Task: estimate the PET-MAD-S 1.6 (machine-learned potential) result for ZrWSi$_{4}$ in C2/m.
Answer: volume of the conventional unit cell 180.9 Å³ and number of formula units Z 2

Task: estimate the DFT (PBEsol) result for La$_{2}$NiSe$_{2}$S$_{2}$ in I4/mmm.
Answer: cell volume 300.2 Å³, number of formula units Z 2 and volume per atom 21.44 Å³

Q: What does DFT (PBEsol) give for CaNiSi$_{3}$ in I4mm?
A: The cell volume V (Z = 2) is 157.3 Å³.

Task: estimate the optB86b-vdW result for InGeSbSe$_{4}$ in R3m.
Answer: unit cell volume (hexagonal axes, Z = 3) 529.6 Å³

Q: What does r2SCAN+rVV10 give for Y8Pt3AsTe4 in R-3m?
A: The unit cell volume (hexagonal axes) is 1288 Å³ and the number of formula units Z is 3.

Q: What does r2SCAN meta-GGA give for MgBeSi2As2P2 in C2?
A: The unit-cell volume (Z = 2) is 318.2 Å³.

Task: estimate the SevenNet-0 (machine-learned potential) result for VTi$_{3}$Si$_{2}$Ge$_{2}$ in Pm.
Answer: volume of the conventional unit cell (8 atoms) 120.4 Å³

Task: estimate the r2SCAN meta-GGA result for CuCoCr$_{2}$Te$_{6}$ in P3m1.
Answer: volume of the unit cell (40 atoms) 998.8 Å³ and volume per atom 24.97 Å³

Task: estimate the DFT (PBEsol) result for NaP3O4Br2 in Amm2.
Answer: volume of the conventional unit cell (Z = 2) 289.8 Å³

Task: estimate the r2SCAN meta-GGA result for TiTaNbNi$_{9}$ in P4mm.
Answer: unit cell volume (Z = 1) 142.9 Å³

Q: What does DFT (PBEsol) give for Dy$_{2}$O$_{3}$ in R$\bar{3}$m?
A: The volume of the unit cell (hexagonal axes, Z = 30) is 1986 Å³.

Q: What does r2SCAN+rVV10 give for MoTe$_{2}$ in P6$_{3}$mc?
A: The volume of the conventional unit cell is 152.4 Å³ and the number of formula units Z is 2.

Task: estimate the DFT (PBEsol) result for In$_{3}$PAsSb in Cm.
Answer: volume of the conventional unit cell 716.0 Å³, number of atoms in the cell 24 and volume per atom 29.83 Å³

Q: What does DFT (PBE) give for PbSi$_{4}$C$_{5}$ in P3m1?
A: The volume of the unit cell is 119.5 Å³ and the number of atoms in the cell is 10.

Task: estimate the r2SCAN meta-GGA result for Li3Fe5O9 in P21.
Answer: conventional cell volume 401.5 Å³ and number of atoms in the cell 34

Q: What does HSE06 hybrid DFT give for Ba$_{3}$Ag$_{2}$Sb$_{4}$ in C2/m?
A: The cell volume is 603.4 Å³ and the number of atoms in the cell is 18.

Task: estimate the LAK result for WCu in Pm$\bar{3}$m.
Answer: unit cell volume 28.01 Å³, number of atoms in the cell 2 and volume per atom 14.01 Å³

Task: estimate the HSE06 hybrid DFT result for V$_{6}$O$_{13}$ in P$\bar{1}$.
Answer: volume of the conventional unit cell (19 atoms) 217.7 Å³

Task: estimate the HISS result for Zn5SnSi in P4/mmm.
Answer: conventional cell volume (Z = 1) 124.1 Å³

Q: What does PET-OMat-S (machine-learned potential) give for RhNi$_{4}$Cu$_{4}$ in I4/mmm?
A: The unit-cell volume is 208.7 Å³ and the number of formula units Z is 2.

Q: What does DFT-LDA give for NbSe in Pm$\bar{3}$m?
A: The unit cell volume (Z = 3) is 121.5 Å³ and the volume per atom is 20.25 Å³.

Task: estimate the DFT (PBEsol) result for MnPd$_{2}$Ga in Fm$\bar{3}$m.
Answer: cell volume (16 atoms) 226.8 Å³

Task: estimate the r2SCAN+rVV10 result for Pd$_{3}$Te$_{4}$ in P$\bar{3}$m1.
Answer: volume of the unit cell (7 atoms) 158.7 Å³ and volume per atom 22.67 Å³

Task: estimate the DFT-LDA result for spinel MgTi$_{2}$O$_{4}$.
Answer: conventional cell volume 587.4 Å³, number of atoms in the cell 56 and volume per atom 10.49 Å³